Calculated properties

Task: estimate the PBEsol result for NaLiInGaS4 [P1].
Answer: conventional cell volume (24 atoms) 564.8 Å³

Task: estimate the PET-OMat-S (machine-learned potential) result for SZr [P4/nmm].
Answer: unit-cell volume (Z = 2) 72.31 Å³ and volume per atom 18.08 Å³

Task: estimate the MACE-MPA-0+D3(BJ) (machine-learned potential) result for BaO$_6$SnSrZr [Pmmm].
Answer: conventional cell volume 144.1 Å³ and number of atoms in the cell 10

Task: estimate the r2SCAN result for LaP3O9·3H2O [P-6].
Answer: unit cell volume (22 atoms) 240.2 Å³ and volume per atom 10.92 Å³

Task: estimate the r2SCAN result for FeNi$_2$Rh [I4/mmm].
Answer: conventional cell volume 94.97 Å³ and number of formula units Z 2

Q: What does r2SCAN give for Na9Ag3BiNb3O16 [R3m]?
A: The volume of the unit cell (hexagonal axes) is 1226 Å³ and the number of atoms in the cell is 96.

Task: estimate the rVV10 result for LiRuS$_3$ [R$\bar{3}$].
Answer: unit-cell volume (hexagonal axes, 30 atoms) 531.1 Å³

Q: What does r2SCAN give for NaLiZrF6 [P312]?
A: The unit-cell volume is 111.1 Å³ and the number of atoms in the cell is 9.

Q: What does r2SCAN+U give for Rb2LiCoF6 [Fm-3m]?
A: The volume of the unit cell (Z = 4) is 544.8 Å³ and the volume per atom is 13.62 Å³.

Task: estimate the PBEsol result for Al6P2AsSb3 [P3m1].
Answer: volume of the conventional unit cell 301.1 Å³ and number of atoms in the cell 12

Task: estimate the MS0 result for CaMgAl2 [Fm-3m].
Answer: conventional cell volume (Z = 4) 353.9 Å³

Task: estimate the HSE06 result for AlGaMg [I4mm].
Answer: unit-cell volume (6 atoms) 110.3 Å³

Q: What does r2SCAN give for Zr2Pt3Si4 [Cmce]?
A: The unit cell volume (Z = 4) is 562.7 Å³.

Task: estimate the MACE-MPA-0 (machine-learned potential) result for Cu2CeYSe4 [C2/m].
Answer: cell volume (Z = 2) 415.6 Å³ and volume per atom 25.98 Å³

Task: estimate the r2SCAN+rVV10 result for C$_2$O$_4$Sn [C2/c].
Answer: volume of the conventional unit cell 368.9 Å³, number of formula units Z 4 and volume per atom 13.18 Å³

Q: What does PBE+D3(BJ) give for Nb$_4$SSe$_7$ [Pm]?
A: The unit-cell volume is 251.5 Å³ and the number of formula units Z is 1.